At the PBEsol level, Pd5SnAs2 in Immm shows a volume of the conventional unit cell (Z = 2) of 265.2 Å³.
According to MACE-MPA-0 (machine-learned potential), Zn2MnS3 in I-4m2 has a volume of the conventional unit cell (12 atoms) of 248.9 Å³ and a volume per atom of 20.75 Å³.
According to WC, BaPtSi3 in I4mm has a volume of the conventional unit cell of 194.3 Å³ and a number of formula units Z of 2.
According to PBEsol, AuMgBaSiGe in C222_1 (remark: doubtful: it relaxed to a cell whose proportions differ from the given one's by over 8%) has a volume of the conventional unit cell (Z = 4) of 441.6 Å³ and a volume per atom of 22.08 Å³.
At the ωB97X level, ScGe2SbTe5 in Cm shows a volume of the conventional unit cell (Z = 2) of 596.5 Å³.
At the r²SCAN level, RhCa2H6 in P4/mmm shows a volume of the conventional unit cell (Z = 1) of 92.70 Å³ and a volume per atom of 10.30 Å³.
According to PBE, PtAg3 in Pm-3m has a volume of the conventional unit cell of 68.25 Å³ and a number of formula units Z of 1.
At the r²SCAN level, Sn15Cu48Sb in Fmm2 shows a volume of the conventional unit cell of 3602 Å³ and a number of formula units Z of 4.
At the r²SCAN level, TaAuS3 in Cmcm shows a volume of the conventional unit cell of 371.9 Å³ and a number of atoms in the cell of 20.
At the BKS (force field) level, orthorhombic tridymite (SiO2) in C222_1 shows a volume of the conventional unit cell (Z = 8) of 355.4 Å³ and a volume per atom of 14.81 Å³.
At the LDA level, Co3LuB2 in P6/mmm shows a volume of the conventional unit cell of 60.18 Å³ and a number of formula units Z of 1.
According to PBEsol, Ni2Pd3PtSi3 in Amm2 has a volume of the conventional unit cell of 233.6 Å³, a number of formula units Z of 2 and a volume per atom of 12.98 Å³.